First-principles data

DFT (r2SCAN) run on CoPt3 [I4/mmm], Fe_{Co}, substituted fraction x = 1/8 finished: density of states N(E) averaged over approximately EF ± 0.4 eV = 0.979 states/eV per atom, degree of spin polarisation around EF = -23.08 %, M_tot per cell = 25.08 Bohr magnetons, maximum site-projected spin moment = 3.456 Bohr magnetons